First-principles data

According to r2SCAN+rVV10, NpTm3Cs3S8 (No. 166) (remark: 4f levels left out) has an energy above the ground-state hull of 2 meV/atom, a calculated density of 5.25 g/cc and a net moment of the non-4f electrons of 0.00 μB per formula unit.